First-principles data

Fe4RhPd (space group F-43m) | r2SCAN | unit cell volume (Z = 4): 308.6 Å³ | volume per atom: 12.86 Å³
KNa3Ta4Si8O28 (space group P1) | r2SCAN | unit cell volume (44 atoms): 562.8 Å³
CaHf2TiN4 (space group Imma) | r2SCAN | unit cell volume (32 atoms): 373.8 Å³
WNbSiGe (space group Pmm2) | PBEsol | unit cell volume: 125.5 Å³ | number of formula units Z: 2
ThCr2Si2-type SmCo2Si2 | r2SCAN | unit cell volume (10 atoms): 149.0 Å³ | volume per atom: 14.90 Å³
Mo3GaC2 (space group P63/mmc) | r2SCAN+SOC | unit cell volume (Z = 2): 148.4 Å³
BeFe(SCN)4 (space group P2/m) | r2SCAN+rVV10 | unit cell volume: 203.6 Å³ | number of formula units Z: 1 | volume per atom: 14.54 Å³
Ti3Ni2 (space group P4/mmm) | PBEsol | unit cell volume (Z = 2): 137.7 Å³